DFT results

Hg2CdZnS4 (No. 121), lanthanum substitutional on mercury by r²SCAN with HSE06 band edges -> (0/+) defect level above the top of the valence band 1.36 eV, (0/+) defect level below the bottom of the conduction band 0.01 eV